First-principles data

compound, space group, functional, remark, result
I6MoV, P4_2/m, r²SCAN+U+rVV10, -, total magnetic moment 0.00 μB per formula unit
Al2Si2Sr3, Immm, DFT (r2SCAN), -, net moment per formula unit 0.00 μB
CoMgSi, P4_122, DFT (r2SCAN), -, magnetic moment per formula unit 0.9 μB
RbLi2MnO3, Pmmn, PBE+U, another spin order may be lower, net moment 4.00 μB/formula unit
Cr3FO12Sr5, P6_3, r²SCAN+U, -, magnetic moment 3.00 μB/formula unit
AgFeSe4Sn, Imma, DFT (r2SCAN), another spin order may be lower, net moment 1.01 μB per formula unit
Mn2O3Tl2, P4_32_12, DFT (r2SCAN), -, total magnetic moment 0.00 μB per formula unit
Cr2NbO6, P2_1, r²SCAN+U, the magnetic order is undecided, net moment 5.00 μB/formula unit
LiTbNiSn, F-43m, SCAN0, another spin order may be lower, magnetic moment per formula unit 6.0 μB
layered perovskite Sr2RuO4, I4/mmm, PBE+D3, -, magnetic moment 0.00 μB per formula unit
CoFeTaTi, F-43m, r²SCAN+rVV10, another spin order may be lower, net moment per formula unit 1.82 μB
Ho3Ac(OH)12, Cm, DFT (r2SCAN), 4f moments left out, net moment 0.00 μB per formula unit
CrB-type BMn, -, DFT (r2SCAN), -, magnetic moment 2.09 μB/formula unit
AsCa3Cl2H, P4/mmm, r²SCAN+rVV10, -, net moment per formula unit 0.00 μB
tetragonal BLiO2, -, DFT (r2SCAN), -, magnetic moment 0.00 μB/formula unit
Nb10Ge7, P-31m, DFT (r2SCAN), -, total spin moment 0.00 μB/formula unit
GaMg2, I4_1/amd, DFT (r2SCAN), -, net magnetic moment 0.00 μB per formula unit
BaCdS2, Pnma, HSEsol, -, net moment 0.00 μB per formula unit
Al3SbTe3, P21, r²SCAN+rVV10, -, magnetic moment per formula unit 0.00 μB
BGe2Ti5V, Amm2, DFT (r2SCAN), -, magnetic moment 0.00 μB per formula unit
Cd2SSe, P-4m2, r²SCAN+rVV10, -, magnetic moment 0.00 μB/formula unit
Nb8O24SnSr3, P-1, DFT (r2SCAN), -, magnetic moment 0.00 μB/formula unit
Cd8Be8O15S, C2, r²SCANh, -, magnetic moment per formula unit 0.00 μB
Br5Sn2Tl, I4/mcm, DFT (r2SCAN), -, magnetic moment 0.00 μB per formula unit